{"compound": "CsK2Tl3I6", "space_group": "C2/m", "method": "r2SCAN+rVV10", "cesium electric field gradient (V_zz) [×10²¹ V/m²]": -2.56, "EFG asymmetry parameter η at the Cs site": 0.10, "Cs quadrupolar coupling magnitude [MHz]": 0.213, "frequency of the uppermost Cs NQR line [MHz]": 0.046, "potassium electric field gradient (V_zz) [×10²¹ V/m²]": -0.38, "EFG asymmetry parameter η at the K site": 0.05}
{"compound": "Cs2TlRuI6", "space_group": "R-3", "method": "r2SCAN+rVV10", "cesium electric field gradient (V_zz) [×10²¹ V/m²]": 0.50, "EFG asymmetry parameter η at the Cs site": 0.35, "Cs quadrupolar coupling magnitude [MHz]": 0.042, "frequency of the uppermost Cs NQR line [MHz]": 0.009, "thallium electric field gradient (V_zz) [×10²¹ V/m²]": 0.70, "EFG asymmetry parameter η at the Tl site": 0.20}
{"compound": "GaAlBi", "space_group": "P-1", "method": "r2SCAN", "gallium electric field gradient (V_zz) [×10²¹ V/m²]": -6.72, "EFG asymmetry parameter η at the Ga site": 0.75, "Ga quadrupolar coupling magnitude [MHz]": 27.8, "frequency of the uppermost Ga NQR line [MHz]": 15.1, "aluminum electric field gradient (V_zz) [×10²¹ V/m²]": 1.57, "EFG asymmetry parameter η at the Al site": 0.87}
{"compound": "KIn3Cr2O8(OH)6", "space_group": "R-3m", "method": "r2SCAN", "hydrogen electric field gradient (V_zz) [×10²¹ V/m²]": 3.89, "EFG asymmetry parameter η at the H site": 0.08, "H quadrupolar coupling magnitude [MHz]": 0.269, "frequency of the uppermost H NQR line [MHz]": 0.207}